First-principles data

| Compound | Symmetry | System | Theory | Remark | Result |
|---|---|---|---|---|---|
| Ba2CuFeO3S | P4/nmm, tetragonal | -1.2% isotropic strain within the (100) plane | PBEsol | - | reflectance at 589 nm 24.01 %; refractive index at 589 nm 2.869; extinction coefficient at 589 nm 0.363; refractive index at 193 nm 2.143; extinction coefficient at 193 nm 1.013 |
| Na2RbAsF6 | Fm-3m, cubic | - | r²SCAN | - | reflectance at 589 nm 4.364 %; refractive index at 589 nm 1.528; extinction coefficient at 589 nm 0.000; refractive index at 193 nm 1.080; extinction coefficient at 193 nm 0.090 |
| K2PdTe2 | Cmc21 | - | revPBE0 | doubtful | reflectance at 589 nm 21.09 %; extinction coefficient at 589 nm 0.000 |
| VPt2Al | Fm-3m | on the lattice of VNi2Al | r²SCAN | - | reflectance at 589 nm 58.45 %; refractive index at 589 nm 1.772; extinction coefficient at 589 nm 3.062; refractive index at 193 nm 2.182; extinction coefficient at 193 nm 2.434 |
| Ga4NP3 | P3m1, trigonal | - | EV93 | - | reflectance at 589 nm 27.89 %; refractive index at 589 nm 3.225; extinction coefficient at 589 nm 0.200; refractive index at 193 nm 1.816; extinction coefficient at 193 nm 2.769 |
| CaRhAs | P42/mmc, tetragonal | - | TPSS | doubtful | reflectance at 589 nm 51.87 %; refractive index at 589 nm 1.084; extinction coefficient at 589 nm 2.160; refractive index at 193 nm 1.576 |
| Cd2In3MnS8 | R-3m | - | r²SCAN | - | reflectance at 589 nm 19.66 %; refractive index at 589 nm 2.580; extinction coefficient at 589 nm 0.168; refractive index at 193 nm 2.272; extinction coefficient at 193 nm 1.844 |
| TaTi3C2Ge2 | Pmm2 | -0.8% uniaxial strain along [001] | r²SCAN | - | reflectance at 589 nm 47.24 %; refractive index at 589 nm 3.610; extinction coefficient at 589 nm 2.473; refractive index at 193 nm 1.635; extinction coefficient at 193 nm 2.433 |
| ZrNi5Ag2 | I4/mmm, tetragonal | - | PBEsol | - | reflectance at 589 nm 61.13 %; refractive index at 589 nm 2.784; extinction coefficient at 589 nm 3.786; refractive index at 193 nm 1.005; extinction coefficient at 193 nm 1.909 |
| TaNbGa | I4mm, tetragonal | - | PBEsol | - | reflectance at 589 nm 49.90 %; refractive index at 589 nm 3.369; refractive index at 193 nm 1.717; extinction coefficient at 193 nm 2.810 |
| cobalt(III) chloride | P-31m, trigonal | - | G0W0+BSE | - | reflectance at 589 nm 14.10 %; refractive index at 589 nm 2.202 |
| Sr2MgAg4Ga3 | P-4m2, tetragonal | - | PBEsol | - | reflectance at 589 nm 73.90 %; refractive index at 589 nm 1.248; extinction coefficient at 589 nm 3.752; refractive index at 193 nm 0.842; extinction coefficient at 193 nm 1.664 |
| CdNiOS | P4/nmm, tetragonal | - | v2-sregTM | - | reflectance at 589 nm 30.89 %; refractive index at 589 nm 2.033; extinction coefficient at 589 nm 1.603; refractive index at 193 nm 1.843; extinction coefficient at 193 nm 1.482 |